- amorphous Al28.57Mg14.29O57.14, Rh on the Mg site, ⟨…⟩ over sites: HSE (remark: this method failed its lab check; a learned potential made the glass) transition level above valence band (+2/+1) 0.67 eV, transition level below conduction band (+2/+1) 4.51 eV, transition level above valence band (+1/0) 2.46 eV, transition level below conduction band (+1/0) 2.72 eV, transition level above valence band (0/-1) 3.79 eV, transition level below conduction band (0/-1) 1.38 eV
- AsBa2F2SbZn2 (P4mm): r²SCAN energy above hull 10 meV/atom, cohesive energy 3.83 eV/atom, density 5.82 g/cm³, formation energy with spin-orbit coupling -2.055 eV/atom
- In(110) (I4/mmm)/CaH2(100) (Pnma): r2SCAN+rVV10 shortest distance across 1.99 Å, interface dipole 0.38 eV
- CoGeHf (Pnma): r²SCAN net moment 0.3 μB/atom
- MgAl2O4(111) (Fd-3m)/ZnGa2O4(111) (Fd-3m), coincidence cell 3: r2SCAN+rVV10 work of separation 5.03 J/m², shortest distance across 1.93 Å, interface dipole -1.01 eV
- F6HfK2 (C2/c), at a temperature of 300 K: r²SCAN lattice thermal conductivity (a) 1.3 W/(m K), lattice thermal conductivity (b) 0.85 W/(m K), lattice thermal conductivity (c) 1.4 W/(m K)
- Co2MgNi2Y (Imm2), (100) surface plane: r²SCAN surface energy 1.7 J/m2
- Ni4Mg3In5 (P-43m): HSE energy of formation -0.1 eV/atom
- S8TiZr3 (R-3m), electron transport: HSE06 with spin–orbit coupling highest power factor over relaxation time (300 K) 12 ×10¹⁰ W/(m K² s), highest power factor over relaxation time (600 K) 37 ×10¹⁰ W/(m K² s), highest power factor over relaxation time (900 K) 62 ×10¹⁰ W/(m K² s)
- C3Cr2NTi2 (R-3m): WC density of states within about 0.2 eV of the Fermi level 0.461 states/eV per atom
- Ca2Ge3O8 (C2/m), vacancy on the Ca sublattice, at the chemical potential limit most favorable to the defect: r2SCAN with HSE06 band edges (remark: further charges may be stable) formation energy with Fermi level in mid gap 2.80 eV
- FeO6WZn2 (P1): r2SCAN+U and HSE06 static permittivity 26
- vanadocene (C10H10V): r2SCAN+rVV10 nearest neighbours (C–H) 1.08 Å, nearest neighbours (V–C) 2.26 Å
- HfMo2O8 (P-3m1), electron transport: HSE06 with spin–orbit coupling Seebeck coefficient at 900 K (doping 1e+18 per cm³) -721 μV/K, Seebeck coefficient at 900 K (doping 1e+19 per cm³) -523 μV/K, Seebeck coefficient at 900 K (doping 1e+20 per cm³) -328 μV/K, Seebeck coefficient at 900 K (doping 1e+21 per cm³) -150 μV/K
- K3Mn2F7 (I4/mmm): r2SCAN+U energy above hull 0.0 meV/atom, density 3.17 g/cm³
- CrMgPt6 (P4/mmm): r²SCAN net moment 0.0 μB/atom
- Ge3Y2 (Immm), (101) surface plane, outermost layer Ge, subsurface Y: r²SCAN work function 4.0 eV
- In2Ir3Ti2 (R-3m): PBEsol with spin–orbit coupling electron phonon coupling lambda 0.25, three lowest branches share of lambda 30 %, superconducting temperature 0.00 K, superconducting temperature anisotropic 0.00 K, Sommerfeld coefficient with phonon enhancement 8.8 mJ/(K² mol of formula units), states of both spins at Fermi level 0.43 per eV per atom
- BaO12Sr2Y6 (P-6): r²SCAN (remark: signs depend on the cell's orientation) Pockels coefficient (r22) 0.56 pm/V, Pockels coefficient (r11) -0.08 pm/V
- Ag3InGa2Se6 (I-4): r2SCAN and r2SCAN+rVV10 electronic permittivity 7.92, ionic permittivity 2.82, refractive index 2.81, birefringence 0.005, reflectance below the gap 0.226, electronic polarisability 50.9 Å³ per formula unit
- Ca2Cl6InLi (R3): r2SCAN+rVV10 shifted to the HSE06 gap refractive index at 589 nm (across c) 1.85, refractive index at 589 nm (along c) 1.83
- PbCo2(HPO4)(PO4)(OH)·H2O (P21/m): HSE computed least direct gap 4.78 eV, computed band gap with spin-orbit coupling 4.75 eV
- Gd3HfKMgO8 (P-421m): r²SCAN computed band gap 4.0 eV
- MoPt2S12Ti2W (C2), at the lattice parameters of Pt2Sn2MoWS12: r2SCAN+rVV10 net moment 0.2 μB/atom
- AgAsS2 (R-3): r²SCAN mean static permittivity 11.5, mean polar phonon 22 meV, mean phonon 21 meV
- La2Pd2O7 (Fd-3m): r2SCAN+rVV10 energy of formation -2.1 eV/atom
- AlAs2In (R3m), Si on the Al site: DD-RSH-CAM transition level above valence band (+1/0) 1.53 eV, transition level below conduction band (+1/0) 0.00 eV
- Sc2MnFe3 (R-3m), (01-15) surface: r²SCAN surface energy 1.9 J/m2
- InAlP2 (P-4m2), In on Al's site, in the growth that favours it most: r2SCAN with HSE06 band edges formation energy with Fermi level in mid gap -0.02 eV
- Hf2Sb3Te (Cm): r2SCAN+rVV10 mean Bader basin volume (Hf) 15.3 Å³, mean Bader basin volume (Sb) 28.8 Å³, mean Bader basin volume (Te) 30.1 Å³
- Al2Mg3O12Si3 (Ia-3d): r²SCAN gap slope with pressure 47.3 meV/GPa, computed gap slope with log volume -8.33 eV, computed least direct gap slope with log volume -9.37 eV, hydrostatic bulk modulus 176 GPa; vs measured: bulk modulus = 173 GPa (pyrope)
- CmIrH6 (R-3m): r²SCAN electron density of states mass 1.7 m_e, effective density of conduction states at 300 K 5.7e+19 per cm³, distance to the next conduction band of its spin 0.30 eV, hole mass 0.48 m_e, hole density of states mass 0.58 m_e, effective density of valence states at 300 K 1.1e+19 per cm³